| Crystal | Symmetry | Theory | Remark | Magnetic moment per formula unit [μB] |
|---|---|---|---|---|
| MnSnS2 | Pmmn | r²SCAN | - | 0.00 |
| Pd2Cu | Immm | r²SCAN | - | 0.00 |
| Ti3IrN | Cmcm | GGA-PBEsol | - | 0.00 |
| Co3Ru | No. 221 | r²SCAN | - | 6.95 |
| LiGaO2 | No. 26 | r2SCAN+rVV10 | - | 0.00 |
| UCoGe | No. 194 | HSE | - | 2.76 |
| NiRhSi | P-62m | r²SCAN | - | 0.00 |
| brannerite-type ZnV2O6 | No. 12 | r²SCAN | - | 0.00 |
| Li2Sr2W3O12 | No. 1 | HSE | - | 0.00 |
| FeIrPt6 | No. 139 | DFT-LDA | other calculations of this phase find no net moment | 4.36 |
| Ni3Cu | Cmmm | r²SCAN | - | 1.91 |
| TiMoPt4 | F-43m | GGA-PBEsol | another spin order may be lower | 1.35 |